Compound; Symmetry; System; Functional; Result; experiment
Cu2WTe4; P-42m, tetragonal; -; r²SCAN+rVV10; "C_V at 50 K 74.9 J/(mol K); C_V at 100 K 127.4 J/(mol K); C_V at 200 K 159.6 J/(mol K); C_V at 298 K 167.3 J/(mol K); C_V at 600 K 172.9 J/(mol K); C_V at 1000 K 173.6 J/(mol K)"; -
La3Pd2In3; P-62m, hexagonal; -; r2SCAN; "hull distance 50 meV/atom; atomisation energy per atom 4.18 eV per atom; N(E_F) 0.71 per eV per atom; bare electronic specific heat coefficient γ 13.44 mJ/(mol K²); crystal density 7.61 g/cm3"; -
U2W3Si4; P2_1/c, monoclinic; -; r2SCAN; "hull distance 0.0 meV/atom; atomisation energy per atom 6.29 eV per atom; N(E_F) 0.67 per eV per atom; bare electronic specific heat coefficient γ 14.22 mJ/(mol K²); crystal density 12.55 g/cm3; formation energy with SOC -0.369 eV per atom"; -
YMgZn3; Cmcm; -; r2SCAN; "hull distance 44 meV/atom; atomisation energy per atom 2.35 eV per atom; N(E_F) 0.46 per eV per atom; bare electronic specific heat coefficient γ 5.45 mJ/(mol K²); crystal density 5.32 g/cm3"; -
TmNiGe2; Cmcm; -; r2SCAN; "hull distance 14 meV/atom; N(E_F) 0.36 per eV per atom; bare electronic specific heat coefficient γ 3.40 mJ/(mol K²); crystal density 9.07 g/cm3"; -
NiAu2In3; P3m1, trigonal; -; PBEsol+DMFT; electronic specific-heat coefficient γ 5.910 mJ/(mol K²); -
Zr6PtGe2; P-62m; -; r2SCAN; "hull distance 49 meV/atom; atomisation energy per atom 6.05 eV per atom; N(E_F) 0.88 per eV per atom; bare electronic specific heat coefficient γ 18.72 mJ/(mol K²); crystal density 8.03 g/cm3; formation energy with SOC -0.768 eV per atom"; -
Ni3InSn2; P6/mmm, hexagonal; under biaxial strain of +1.5% in the (0001) plane; PBEsol+DMFT; electronic specific-heat coefficient γ 5.316 mJ/(mol K²); -
Au7P10I; P-31m, trigonal; -; r2SCAN; "C_V at 50 K 157 J/(mol K); C_V at 100 K 239 J/(mol K); C_V at 200 K 346 J/(mol K); C_V at 298 K 392 J/(mol K); C_V at 600 K 434 J/(mol K); C_V at 1000 K 443 J/(mol K)"; -
ScAu6Zn6; Immm, orthorhombic; -; r2SCAN; "hull distance 14 meV/atom; atomisation energy per atom 2.92 eV per atom; N(E_F) 0.34 per eV per atom; bare electronic specific heat coefficient γ 10.3 mJ/(mol K²); crystal density 12.71 g/cm3; formation energy with SOC -0.358 eV per atom"; -
Ca4PtGe3; Pmm2; -; r2SCAN; "hull distance 54 meV/atom; atomisation energy per atom 4.00 eV per atom; N(E_F) 0.54 per eV per atom; bare electronic specific heat coefficient γ 10.16 mJ/(mol K²); crystal density 4.83 g/cm3; formation energy with SOC -0.792 eV per atom"; -
ThCr2Si2-type NdCo2P2; -; (101) facet, 3.5-Å-thick slab; PBEsol+DMFT; electronic specific-heat coefficient γ 23.290 mJ/(mol K²); -
Cs4Th3PuS8; R-3m, rhombohedral; -; r²SCAN+rVV10; "hull distance 38 meV/atom; atomisation energy per atom 5.11 eV per atom; N(E_F) 0.44 per eV per atom; bare electronic specific heat coefficient γ 16.6 mJ/(mol K²); crystal density 5.94 g/cm3; formation energy with SOC -1.942 eV per atom"; -
MoZn3; Pm-3m; (111) surface, 4.4 Å film; PBEsol+DMFT; electronic specific-heat coefficient γ 16.576 mJ/(mol K²); -
Mg2Pt5Sn; Pbam, orthorhombic; -; r2SCAN; "hull distance 0.0 meV/atom; atomisation energy per atom 5.13 eV per atom; N(E_F) 0.13 per eV per atom; bare electronic specific heat coefficient γ 2.56 mJ/(mol K²); crystal density 14.99 g/cm3; formation energy with SOC -0.707 eV per atom"; -
Ta2NbW13; Amm2, orthorhombic; -; PBEsol+DMFT; electronic specific-heat coefficient γ 13.18 mJ/(mol K²); -
Sc5Zr4N10; C2/m; -; r²SCAN, harmonic; "upper bound over lower bound of the lowest forbidden phonon frequency range (DFT-r2SCAN, 1 if there is none) 1; ZPVE (r²SCAN) 68.6 meV/atom; DFT (r2SCAN) vibrational entropy at T = 298 K 315 J/(mol K)"; -
CuGaSn; F-43m, cubic; -; PET-OMAD-S (machine-learned potential); "min. optical phonon freq. at Γ (imag. as negative) 130.7 1/cm; linear CTE α_avg (300 K) 22.14 ×10⁻⁶ K⁻¹; Grüneisen coefficient at a temperature of 300 K 2.259; constant-pressure heat capacity at 300 K 75.72 J/(mol K); entropy at 298.15 K 123.48 J/(mol K)"; -
ZrNb3Ir6; P2_1/m, monoclinic; -; r2SCAN; "hull distance 47 meV/atom; atomisation energy per atom 7.43 eV per atom; N(E_F) 0.56 per eV per atom; bare electronic specific heat coefficient γ 13.1 mJ/(mol K²); crystal density 16 g/cm3; formation energy with SOC -0.653 eV per atom"; -
CoPb2; I4/mcm, tetragonal; -; PBEsol+DMFT; electronic specific-heat coefficient γ 8.694 mJ/(mol K²); -
CaLaCu; I4mm, tetragonal; -; r²SCAN+rVV10; "hull distance 86 meV/atom; atomisation energy per atom 3.54 eV per atom; N(E_F) 0.98 per eV per atom; bare electronic specific heat coefficient γ 6.90 mJ/(mol K²); crystal density 4.67 g/cm3"; -
9R copper (Cu); -; -; r2SCAN; "hull distance 6 meV/atom; atomisation energy per atom 3.89 eV per atom; N(E_F) 0.29 per eV per atom; bare electronic specific heat coefficient γ 0.68 mJ/(mol K²); crystal density 9.22 g/cm3"; Cu (Fm-3m): cohesive energy 336 kJ/mol, or 3.48 eV per atom (0 K), Sommerfeld coefficient 0.669 mJ/(mol K²) (low-temperature specific heat), density 8.95 g/cm³ (300 K)
LaNi; R-3m, rhombohedral; -; PBEsol+DMFT; electronic specific-heat coefficient γ 6.470 mJ/(mol K²); LaNi (Cmcm): Sommerfeld coefficient 5 mJ/(mol K²)
Ba2MgZn3Ge4; P-4m2, tetragonal; -; r2SCAN; "hull distance 8 meV/atom; atomisation energy per atom 3.04 eV per atom; N(E_F) 0.26 per eV per atom; bare electronic specific heat coefficient γ 6.1 mJ/(mol K²); crystal density 5.85 g/cm3"; -
Y2C2S; C2/c, monoclinic; -; r2SCAN; "hull distance 49 meV/atom; atomisation energy per atom 6.47 eV per atom; N(E_F) 0.25 per eV per atom; bare electronic specific heat coefficient γ 2.90 mJ/(mol K²); crystal density 4.51 g/cm3"; -
La3Ag2Zn2Si4; Immm, orthorhombic; -; r2SCAN; "hull distance 46 meV/atom; atomisation energy per atom 4.15 eV per atom; N(E_F) 0.41 per eV per atom; bare electronic specific heat coefficient γ 10.7 mJ/(mol K²); crystal density 6.20 g/cm3"; -
half-Heusler ZrIrAs; -; -; r2SCAN; "C_V at 50 K 18.9 J/(mol K); C_V at 100 K 46.8 J/(mol K); C_V at 200 K 65.7 J/(mol K); C_V at 298 K 70.5 J/(mol K); C_V at 600 K 73.8 J/(mol K); C_V at 1000 K 74.4 J/(mol K)"; -
ThOs2P2; Pnma, orthorhombic; -; r²SCAN+rVV10, harmonic, at constant volume; lattice specific heat at 298 K in the harmonic approximation (r2SCAN) 111.0 J/(mol K); -
Ca2Ga3Ge; Pmm2; -; r2SCAN; "hull distance 3 meV/atom; atomisation energy per atom 3.37 eV per atom; N(E_F) 0.25 per eV per atom; bare electronic specific heat coefficient γ 3.54 mJ/(mol K²); crystal density 4.43 g/cm3"; -
Pd6Pt5Sn; Cmmm, orthorhombic; -; r2SCAN; "hull distance 15 meV/atom; atomisation energy per atom 4.87 eV per atom; N(E_F) 1.04 per eV per atom; bare electronic specific heat coefficient γ 29.3 mJ/(mol K²); crystal density 15.6 g/cm3; formation energy with SOC -0.175 eV per atom"; -
Ba2MnPt4Sn3; P-4m2, tetragonal; -; r2SCAN; "hull distance 73 meV/atom; atomisation energy per atom 4.78 eV per atom; N(E_F) 0.48 per eV per atom; bare electronic specific heat coefficient γ 11.2 mJ/(mol K²); crystal density 10.25 g/cm3; formation energy with SOC -0.771 eV per atom"; -
IrRu3; Pm-3m; -; PBEsol+DMFT; electronic specific-heat coefficient γ 10.252 mJ/(mol K²); -